Sn3SrO4 (P-62c) / r2SCAN / distance to the convex hull: 72 meV atom⁻¹ / cohesive energy (E_coh): 4.70 eV per atom / mass density: 5.80 g/cc / DFT+SOC formation energy: -1.822 eV per atom